DFT results

With HSE06, we obtain for GaAlS3 (Cc) a unit cell volume (20 atoms) of 443.2 Å³.

Calculations on SrPbCu2As2 (#164) with r²SCAN yield a unit-cell volume of 131.4 Å³, a number of formula units Z of 1 and a volume per atom of 21.90 Å³.

Calculations on Ba2Pb3SnS6 (C2) with r²SCAN yield a conventional cell volume of 692.5 Å³, a number of atoms in the cell of 24 and a volume per atom of 28.85 Å³.

With SevenNet-l3i5 (machine-learned potential), we obtain for L12 Ni3Fe (Pm-3m) a volume of the conventional unit cell (4 atoms) of 44.28 Å³.